Computed values

Within GGA-PBEsol, YSc4N5 (I4/m) is found to have a unit-cell volume (Z = 2) of 236.7 Å³. Cu2ZnGeSeSTe2 (Cm) was studied in HSE, where its unit-cell volume (16 atoms) equals 381.5 Å³. Within r²SCAN, NaLiO2 (Cm) is found to have a volume of the conventional unit cell of 80.84 Å³ and a number of formula units Z of 2. Ba2FeGaO5 (Ima2) was studied in PBE+U, where its unit-cell volume equals 543.6 Å³ and its number of atoms in the cell equals 36. Within r²SCAN, La2TiP2N6 (R-3m, no. 166) is found to have a unit-cell volume (hexagonal axes, Z = 3) of 418.1 Å³. Within r²SCAN, CrMn (Pm-3m, no. 221) is found to have a volume of the conventional unit cell (Z = 1) of 28.20 Å³ and a volume per atom of 14.10 Å³. Within PET-OMat-S (machine-learned potential), Li5PS (P4/mmm, no. 123) is found to have a cell volume V (Z = 1) of 98.87 Å³ and a volume per atom of 14.12 Å³. NbHfPt2S8 (C2/m, no. 12) was studied in rVV10, where its cell volume V equals 490.1 Å³ and its number of formula units Z equals 2. Cs2KGaF6 (Fm-3m) was studied in r2SCAN+rVV10, where its unit cell volume (Z = 4) equals 706.0 Å³. CaCuF4 (Cmc21, no. 36) was studied in r2SCAN+U, where its cell volume V (Z = 4) equals 308.4 Å³. Zr4BiAs3Se4 (Cm) was studied in GGA-PBEsol, where its unit cell volume equals 500.6 Å³ and its number of formula units Z equals 2. ordered AlP0.6As0.4 (R3m, no. 160) was studied in r2SCAN-L, where its unit cell volume (hexagonal axes) equals 638.3 Å³ and its number of atoms in the cell equals 30.